* orthorhombic ordered Au$_{2}$Sn$_{0.5}$Ge$_{0.5}$Sb in Imma, Imma-ordered, unlike-pair fraction 62%: vdW-DF-C09 (remark: doubtful: it includes the strain energy of another functional's geometry) configurational energy (P2/m ordering taken as zero) 0.336 meV per atom